Calculated properties

r2SCAN+rVV10 gives Ag(C₈H₆ON₄S)(PF₆) (space group Cm, no. 8) an energy above hull of 268 meV/atom, a cohesive energy of 4.74 eV/atom and a density of 2.59 g/cm³.
r2SCAN+rVV10 predicts that Cl₄NRe (space group I4, no. 79) has an energy above hull of 108 meV/atom, a cohesive energy of 3.65 eV/atom, a density of 4.20 g/cm³ and a formation energy with spin-orbit coupling of -0.633 eV/atom.
r2SCAN+U gives LiLa2Fe2Po2O12 (space group P3) an energy above hull of 78 meV/atom, a density of 6.37 g/cm³ and a formation energy with spin-orbit coupling of -1.902 eV/atom.
r2SCAN+rVV10 gives BaBr₆K₂Sr (space group P2₁/c, no. 14) an energy above hull of 58 meV/atom, a cohesive energy of 3.73 eV/atom and a density of 3.48 g/cm³.
DFT-r2SCAN predicts that K₂NaO₁₂Pu₃ (space group R-3m, no. 166) has an energy above hull of 79 meV/atom, a cohesive energy of 4.92 eV/atom, a density of 5.81 g/cm³ and a formation energy with spin-orbit coupling of -2.419 eV/atom.
r2SCAN+rVV10 predicts that C₁₀H₂₀O₆ (space group P2₁, no. 4) has an energy above hull of 149 meV/atom, a cohesive energy of 4.37 eV/atom and a density of 1.37 g/cm³.
DFT-r2SCAN predicts that CaO₄PdSc (space group C2/c, no. 15) has an energy above hull of 91 meV/atom, a cohesive energy of 5.54 eV/atom and a density of 4.80 g/cm³.
DFT-r2SCAN gives roterbärite (BiCuPdSe₃) an energy above hull of 0.0 meV/atom, a cohesive energy of 3.35 eV/atom, a density of 7.38 g/cm³ and a formation energy with spin-orbit coupling of -0.337 eV/atom.
DFT-r2SCAN gives Mn₂S₄Ti (space group C2/m, no. 12) an energy above hull of 64 meV/atom, a cohesive energy of 4.50 eV/atom and a density of 3.77 g/cm³.
r2SCAN+U predicts that BaF₆V (space group P-1, no. 2) has an energy above hull of 0.0 meV/atom and a density of 4.52 g/cm³.
r2SCAN+rVV10 predicts that CeI₆Tl₂ (space group R-3, no. 148) has an energy above hull of 44 meV/atom, a cohesive energy of 3.02 eV/atom, a density of 5.61 g/cm³ and a formation energy with spin-orbit coupling of -1.003 eV/atom.
r2SCAN+U predicts that AuCrO₈S₂ (space group C2/m, no. 12) has an energy above hull of 63 meV/atom, a density of 4.31 g/cm³ and a formation energy with spin-orbit coupling of -1.456 eV/atom.